Computed values

Within r2SCAN, La2ScNiRh2Sn3 (Amm2, no. 38) is found to have a R at λ = 450 nm of 52 %, a R at λ = 550 nm of 52 %, a R at λ = 633 nm of 54 % and a R at λ = 650 nm of 54 %.

Cu2Si (I41/amd, no. 141) was studied in r2SCAN, where its R at λ = 450 nm equals 59 %, its R at λ = 550 nm equals 63 %, its R at λ = 633 nm equals 70 % and its R at λ = 650 nm equals 70 %.

Within r2SCAN, La2RuZn (P21/m, no. 11) is found to have a R at λ = 450 nm of 60 %, a R at λ = 550 nm of 59 %, a R at λ = 633 nm of 58 % and a R at λ = 650 nm of 58 %.

Sc2PdAl (Fm-3m, no. 225) was studied in r2SCAN, where its R at λ = 450 nm equals 38 %, its R at λ = 550 nm equals 36 %, its R at λ = 633 nm equals 35 % and its R at λ = 650 nm equals 35 %.

Sc2Pt3In2 (C2/m, no. 12) was studied in r2SCAN, where its R at λ = 450 nm equals 49 %, its R at λ = 550 nm equals 51 %, its R at λ = 633 nm equals 53 % and its R at λ = 650 nm equals 53 %.

Rh3AgIn4 (R-3m) was studied in r2SCAN, where its R at λ = 450 nm equals 37 %, its R at λ = 550 nm equals 42 %, its R at λ = 633 nm equals 49 % and its R at λ = 650 nm equals 50 %.

Within r2SCAN, Ca3Mg3Zn2 (P-62m, no. 189) is found to have a R at λ = 450 nm of 72 %, a R at λ = 550 nm of 77 %, a R at λ = 633 nm of 80 % and a R at λ = 650 nm of 80 %.

Within r2SCAN, RuCuSn4 (I4/mcm, no. 140) is found to have a R at λ = 450 nm of 58 %, a R at λ = 550 nm of 56 %, a R at λ = 633 nm of 53 % and a R at λ = 650 nm of 52 %.

Within r2SCAN, Ce2AmO6 (P-3m1, no. 164) is found to have a R at λ = 450 nm of 30 %, a R at λ = 550 nm of 20 %, a R at λ = 633 nm of 18 % and a R at λ = 650 nm of 19 %.

Sc4AgZn3 (P4/mmm, no. 123) was studied in r2SCAN, where its R at λ = 450 nm equals 45 %, its R at λ = 550 nm equals 45 %, its R at λ = 633 nm equals 49 % and its R at λ = 650 nm equals 50 %.

MgPd9Zn2 (P4/mmm) was studied in r2SCAN, where its R at λ = 450 nm equals 61 %, its R at λ = 550 nm equals 61 %, its R at λ = 633 nm equals 61 % and its R at λ = 650 nm equals 62 %.

Within r2SCAN+rVV10, Ba2Ag3AuBi4 (P-4m2) is found to have a R at λ = 450 nm of 50 %, a R at λ = 550 nm of 49 %, a R at λ = 633 nm of 45 % and a R at λ = 650 nm of 45 %.

Within r2SCAN, AgZnGa6 (C2/m, no. 12) is found to have a R at λ = 450 nm of 81 %, a R at λ = 550 nm of 81 %, a R at λ = 633 nm of 80 % and a R at λ = 650 nm of 80 %.

Ni2Cu3Zn4 (C2/m, no. 12) was studied in r2SCAN, where its R at λ = 450 nm equals 51 %, its R at λ = 550 nm equals 56 %, its R at λ = 633 nm equals 64 % and its R at λ = 650 nm equals 66 %.

SrAu6Al3 (P1, no. 1) was studied in r2SCAN, where its R at λ = 450 nm equals 61 %, its R at λ = 550 nm equals 65 %, its R at λ = 633 nm equals 66 % and its R at λ = 650 nm equals 66 %.

Cu3Ir4O12 (Im-3, no. 204) was studied in r2SCAN+U, where its R at λ = 450 nm equals 25 %, its R at λ = 550 nm equals 24 %, its R at λ = 633 nm equals 16 % and its R at λ = 650 nm equals 15 %.

Within r2SCAN, TiV8W3 (P3m1, no. 156) is found to have a R at λ = 450 nm of 60 %, a R at λ = 550 nm of 59 %, a R at λ = 633 nm of 61 % and a R at λ = 650 nm of 61 %.

Within r2SCAN, Ca2Rh3CuGe4 (P-4m2) is found to have a R at λ = 450 nm of 44 %, a R at λ = 550 nm of 55 %, a R at λ = 633 nm of 70 % and a R at λ = 650 nm of 72 %.

HoRhGe2 (Immm) was studied in r2SCAN, where its R at λ = 450 nm equals 46 %, its R at λ = 550 nm equals 46 %, its R at λ = 633 nm equals 46 % and its R at λ = 650 nm equals 46 %.

SrAgAu4 (F-43m) was studied in r2SCAN, where its R at λ = 450 nm equals 58 %, its R at λ = 550 nm equals 53 %, its R at λ = 633 nm equals 66 % and its R at λ = 650 nm equals 68 %.

Within r2SCAN, V2CoPt (P4/mmm, no. 123) is found to have a R at λ = 450 nm of 62 %, a R at λ = 550 nm of 63 %, a R at λ = 633 nm of 62 % and a R at λ = 650 nm of 63 %.

Ti2GaAl2 (P4/m, no. 83) was studied in r2SCAN, where its R at λ = 450 nm equals 48 %, its R at λ = 550 nm equals 50 %, its R at λ = 633 nm equals 52 % and its R at λ = 650 nm equals 53 %.

Within r2SCAN, BaSr2Mg2Ga2 (R-3m) is found to have a R at λ = 450 nm of 49 %, a R at λ = 550 nm of 51 %, a R at λ = 633 nm of 55 % and a R at λ = 650 nm of 56 %.

Within r2SCAN, Ba2Cu5Si4 (C2/m, no. 12) is found to have a R at λ = 450 nm of 42 %, a R at λ = 550 nm of 47 %, a R at λ = 633 nm of 49 % and a R at λ = 650 nm of 49 %.

Y5AuZn2 (I4/mcm) was studied in r2SCAN, where its R at λ = 450 nm equals 50 %, its R at λ = 550 nm equals 58 %, its R at λ = 633 nm equals 63 % and its R at λ = 650 nm equals 66 %.

Within r2SCAN, Mg8In2Ga3 (Cmmm, no. 65) is found to have a R at λ = 450 nm of 71 %, a R at λ = 550 nm of 67 %, a R at λ = 633 nm of 67 % and a R at λ = 650 nm of 67 %.

Cr3Rh (Pm-3n) was studied in r2SCAN, where its R at λ = 450 nm equals 58 %, its R at λ = 550 nm equals 58 %, its R at λ = 633 nm equals 57 % and its R at λ = 650 nm equals 57 %.

Within r2SCAN, La5Ru3Al2 (I213, no. 199) is found to have a R at λ = 450 nm of 56 %, a R at λ = 550 nm of 58 %, a R at λ = 633 nm of 55 % and a R at λ = 650 nm of 55 %.

Within r2SCAN, SrNi3Ga2 (P6/mmm, no. 191) is found to have a R at λ = 450 nm of 33 %, a R at λ = 550 nm of 54 %, a R at λ = 633 nm of 66 % and a R at λ = 650 nm of 68 %.

CaMg5Rh6 (Immm, no. 71) was studied in r2SCAN, where its R at λ = 450 nm equals 50 %, its R at λ = 550 nm equals 55 %, its R at λ = 633 nm equals 58 % and its R at λ = 650 nm equals 58 %.

Within r2SCAN, TaNb2Si6 (C222, no. 21) is found to have a R at λ = 450 nm of 53 %, a R at λ = 550 nm of 52 %, a R at λ = 633 nm of 47 % and a R at λ = 650 nm of 47 %.

Nb3Rh3Pd2 (Pmmm, no. 47) was studied in r2SCAN, where its R at λ = 450 nm equals 61 %, its R at λ = 550 nm equals 65 %, its R at λ = 633 nm equals 67 % and its R at λ = 650 nm equals 67 %.